1. beta-uranium disilicide: DFT-r2SCAN unit cell volume 55.71 Å³, number of atoms in the cell 3
2. GdHg3 in P6_3/mmc: DFT-PBEsol unit cell volume 183.9 Å³, number of formula units Z 2
3. cerium(IV) orthosilicate in I4_1/amd: DFT-HSE06 unit-cell volume (Z = 4) 300.2 Å³, volume per atom 12.51 Å³
4. ordered Sn0.125Ge0.5Si0.375 in I-42m: DFT-r2SCAN unit cell volume (16 atoms) 366.7 Å³